Task: estimate the G0W0 from r2SCAN, before the exciton result for GaOF [P4₁2₁2, tetragonal].
Answer: calculated band gap by G0W0, before the exciton 5.95 eV